Formula & Symmetry & Method & Result \\
\hline
Mg$_{2}$ScCu & F$\bar{4}$3m & AM05+SOC & conventional cell volume (16 atoms) 294.0 Å³ \\
YMn2O5 & Pbam & hybrid DFT (HSE06) & unit cell volume 347.2 Å³; number of atoms in the cell 32; volume per atom 10.85 Å³ \\
TiVGe$_{2}$Si$_{2}$ & F222 & PET-OMAD-S (machine-learned potential) & volume of the unit cell 335.1 Å³; number of formula units Z 4 \\
CoAg & P3m1 & DFT-PBEsol & unit cell volume 54.73 Å³; number of atoms in the cell 4; volume per atom 13.68 Å³ \\